{"formula": "AsHf₃N", "sg": "Cmcm", "xc": "r²SCAN", "calculated E_g^SOC [eV]": 0.00}
{"formula": "LaPd₂Sb₂Sr", "sg": "P3̄m1", "xc": "r2SCAN+rVV10", "calculated E_g^SOC [eV]": 0.00}
{"formula": "TaNbTe4", "sg": "P-6m2", "xc": "r2SCAN+rVV10", "calculated E_g^SOC [eV]": 0.00}
{"formula": "Cu₂MgSiSe₃S", "sg": "Pmn2₁", "case": "configurationally random alloy", "xc": "HSE06", "calculated E_g^SOC [eV]": 2.32, "calculated E_g bowing factor [eV]": 0.10}
{"formula": "CsF₉Hg₃", "sg": "P6/mmm", "xc": "HSE06", "calculated E_g^SOC [eV]": 0.00}
{"formula": "AuNiTi₂", "sg": "P4mm", "xc": "r²SCAN", "calculated E_g^SOC [eV]": 0.00}
{"formula": "Ca₂Pd₂Sn", "sg": "Fdd2", "xc": "HSE06", "calculated E_g^SOC [eV]": 0.00}
{"formula": "Ga₄NiPt₂Sr", "sg": "R3̄m", "xc": "r²SCAN", "calculated E_g^SOC [eV]": 0.00}
{"formula": "AcAsIrO", "sg": "P4/nmm", "xc": "r²SCAN", "calculated E_g^SOC [eV]": 0.00}
{"formula": "Np₃Rb₄S₈Zr", "sg": "R3̄m", "xc": "r2SCAN+rVV10", "calculated E_g^SOC [eV]": 0.00}
{"formula": "NPPuZn", "sg": "R3̄m", "xc": "r²SCAN", "calculated E_g^SOC [eV]": 0.00}
{"formula": "AcOPRe", "sg": "P4/nmm", "xc": "HSE06", "calculated E_g^SOC [eV]": 0.00}
{"formula": "DyS₈Sm₃Tl₄", "sg": "R3̄m", "xc": "r2SCAN+rVV10", "remark": "4f levels left out", "calculated E_g^SOC [eV]": 1.71}
{"formula": "Ag₂SeTe₂", "sg": "C2/m", "xc": "HSE06", "calculated E_g^SOC [eV]": 0.00}
{"formula": "Au₂Sn₂Sr", "sg": "P4/nmm", "xc": "r²SCAN", "calculated E_g^SOC [eV]": 0.00}
{"formula": "Au₆MgY", "sg": "C2/m", "xc": "r²SCAN", "calculated E_g^SOC [eV]": 0.00}